Simulation summary

1. monoclinic NaGaP (C2/m): r2SCAN shifted to the HSE06 gap theoretical onset above band gap 0.37 eV, onset of direct absorption at 10 per μm 2.40 eV, direct absorption at 589 nm 6.6 per μm, efficiency of an ideal solar cell 0.5 μm thick by direct absorption 21.5 %
2. Rb4IrO6 (R-3c): HSE06 theoretical least direct gap 1.33 eV
3. Pd2InGa (P63/mmc): r2SCAN bulk modulus 128 GPa
4. triclinic TaTe2Br6 (P-1): r2SCAN+rVV10 elastic constant (C11) 19.1 GPa, elastic constant (C12) 6.9 GPa, elastic constant (C13) 11.3 GPa, elastic constant (C22) 28.7 GPa, elastic constant (C23) 11.3 GPa, elastic constant (C33) 18.8 GPa
5. orthorhombic MgLuAlO4 (Imma), [010] axis strained uniaxially by +2%: PBEsol static permittivity 13.2
6. orthorhombic Si2N2O (Cmc2_1), vacancy–vacancy complex (VO–VO): r2SCAN (remark: v_O–v_O(+4) may not be converged) metastable transition level above valence band (+4/+3) -0.03 eV
7. trigonal Ba3SrTa2O9 (P-3m1), biaxial ε∥ = +2.4%, (10-10) plane: PET-OMat-S (machine-learned potential) lowest optical phonon at the zone centre (negative if imaginary) -84.28 cm⁻¹
8. orthorhombic Sc2ZrRh3Si3 (Amm2): r2SCAN mean Bader charge (Sc) 1.59 e, mean Bader charge (Zr) 1.64 e, mean Bader charge (Rh) -1.05 e, mean Bader charge (Si) -0.56 e
9. orthorhombic In2Pa2S5 (Cmce): r2SCAN+rVV10 net moment 0.22 μB/atom
10. tetragonal Ba2ZnN2 (I4/mmm), interstitial N (N_i): r2SCAN with HSE06 band edges transition level above valence band (+1/0) 0.48 eV, transition level below conduction band (+1/0) 0.80 eV, transition level above valence band (0/-1) 0.78 eV, transition level below conduction band (0/-1) 0.50 eV
11. hexagonal La2Mg3Zn3Ge3 (P-62m): r2SCAN field gradient Vzz (La) -7.37 ×10²¹ V/m², field gradient's asymmetry (La) 0.00, quadrupole coupling size (La) 36.7 MHz, highest NQR line (La) 7.87 MHz, field gradient Vzz (Mg) -1.00 ×10²¹ V/m², field gradient's asymmetry (Mg) 0.48
12. orthorhombic MgZn2S3 (Imm2), free holes: HSE06+SOC highest power factor over relaxation time (300 K) 18 ×10¹⁰ W/(m K² s), highest power factor over relaxation time (600 K) 53 ×10¹⁰ W/(m K² s), highest power factor over relaxation time (900 K) 87 ×10¹⁰ W/(m K² s)
13. trigonal PtCo4Pd (P3m1), at the lattice parameters of FeCo4Pd: PBEsol+DMFT largest lasting moment of a d shell in the paramagnet 1.014 μB, largest instantaneous moment of a d shell 1.689 μB, mass enhancement of the quasiparticles 2.226
14. rhombohedral KGdO2 (R-3m): an estimate of Ce³⁺'s light (r2SCAN+U ΔSCF and a learned potential's force constants) estimated Stokes shift of Ce³⁺ 0.34 eV, estimated width of each of Ce³⁺'s two emission bands at 300 K 252 meV
15. monoclinic TlCuTiTe3 (P2_1/m): r2SCAN+rVV10 electrons per atom (filled shells, Tl 6s) 1.9, band centre from the valence band top (filled shells, Tl 6s) -5.52 eV, electrons per atom (filled shells, Tl 6p) 1.1, electrons per atom (filled shells, Cu 3d) 9.8, band centre from the valence band top (filled shells, Cu 3d) -3.03 eV, electrons per atom (filled shells, Ti 3d) 2.8
16. tetragonal Sr2Au3InAl4 (P-4m2): r2SCAN permittivity at 633 nm (ε1) -8.0, permittivity at 633 nm (ε2) 17
17. ZrNiSi (Pnma): r2SCAN+SOC (remark: The undoped crystal's own electrons and holes change the coefficient by 10 μV/K or more up to 10²¹ per cm³ at 300 K, up to 10²¹ at 600 K and up to 10²¹ at 900 K, and the second set's often at heavier doping and lower temperature too. Those values, of which some even have their sign reversed, hang on the overlap, and on giving electrons and holes the same relaxation time. HSE06 gives these bands no gap) undoped Seebeck coefficient (300 K) -42 μV/K, undoped Seebeck coefficient (600 K) -54 μV/K, undoped Seebeck coefficient (900 K) -57 μV/K
18. alpha-MgAgSb, interstitial Ag (Ag_i): r2SCAN with HSE06 band edges transition level above valence band (+1/0) 0.29 eV, transition level below conduction band (+1/0) 0.00 eV
19. half-Heusler LiZnAs (F-43m), evaluated at temperature T = 300 K: r2SCAN frequency below which heat is carried (50%) 69 cm-1, frequency below which heat is carried (90%) 122 cm-1
20. monoclinic Ba2BiSbO6, O-site vacancy (VO), Wyckoff position 4i (0.27, 0, 0.21), at the chemical potential limit that most favours the defect: r2SCAN with HSE06 band edges formation energy with Fermi level at valence band top (charge +2) -1.55 eV, formation energy with Fermi level at valence band top (charge +1) 0.06 eV, formation energy with Fermi level at valence band top (charge 0) 1.38 eV, formation energy with Fermi level at valence band top (charge -1) 4.06 eV, formation energy with Fermi level at valence band top (charge -2) 6.80 eV
21. Ca2Ir2Sn2B (C2/m): r2SCAN reflectance (450 nm) 47 %, reflectance (550 nm) 41 %, reflectance (633 nm) 45 %, reflectance (650 nm) 44 %
22. cubic TiFeIr2 (Fm-3m), (331) face: r2SCAN work function 4.29 eV
23. tetragonal Ag4SiO4 (P4_2/n): an optimally tuned hybrid with spin-orbit coupling theoretical band gap 2.53 eV
24. rhombohedral In4SnSe8 (R3m): HSE06 theoretical least direct gap 0.58 eV, theoretical band gap with spin-orbit coupling 0.40 eV, theoretical least direct gap with spin-orbit coupling 0.45 eV
25. Ca2TiTaO6 (P21/m): r2SCAN+U shifted to the HSE06 gap theoretical onset above band gap 0.50 eV, onset of direct absorption at 10 per μm 2.89 eV, direct absorption at 589 nm 0.25 per μm, efficiency of an ideal solar cell 0.5 μm thick by direct absorption 14.6 %
26. orthorhombic Na3VOS3 (Cmc2_1): r2SCAN elastic constant (C44) 12.4 GPa, elastic constant (C55) 15.0 GPa, elastic constant (C66) 9.0 GPa
27. Nb3Zn2In (P4/mmm): HSE06 bulk modulus 149 GPa
28. tetragonal ZrTa2Mo (P4/mmm): PET-OMat-S (machine-learned potential) lowest optical phonon at the zone centre (negative if imaginary) 79.12 cm⁻¹
29. tetragonal Hf5MoSi4 (P4/m): r2SCAN net moment 0.00 μB/atom
30. rhombohedral Hg2NiPoO6 (R-3): r2SCAN+U volume 12.6 Å³/atom
31. Ba2SnS3F2 (Pnma): r2SCAN lattice thermal conductivity in its best direction at 300 K by the Boltzmann equation in r2SCAN 2.99 W/(m K)
32. RuO2(101) [P4_2/mnm]/LaAlO3(0001) [R-3c], coincidence cell 4: r2SCAN+rVV10 with HSE06 band edges (remark: this method failed a lab check: a barrier's change between two metals on one substrate) electron barrier 1.59 eV, hole barrier 3.65 eV